Compound	Symmetry	System	Functional	Formation energy per atom [eV/atom]
Rb4PoS	R-3m	-	r2SCAN+rVV10	-1.12
YAlTiO5	C2/c	-	DFT (r2SCAN)	-3.49
ThZn4	I4/mmm	-	DFT (r2SCAN)	-0.33
Ti3MoC4	R-3m, #166	-	r2SCAN+SOC	-0.82
Ni0.938Cr0.062O	Fm-3m, #225	statistically disordered mixed crystal	r2SCAN+U	-1.25
chalcopyrite ZnSiN2	-	-	BEEF-vdW	-0.75
ScZn3	P63/mmc, #194	-	DFT (r2SCAN)	-0.33
Ca2GaRuO6	P21/c	-	DFT (r2SCAN)	-2.31
V3PtN	Pmmm, #47	-	MACE-MPA-0 (machine-learned potential)	-0.79
SrNi(SeO4)2	R-3, #148	-	r2SCAN+U	-1.42
Al2Sc3N5	C2/m, #12	-	DFT (r2SCAN)	-1.79
Mn16GeC4	C2/m, #12	-	DFT (r2SCAN)	-0.04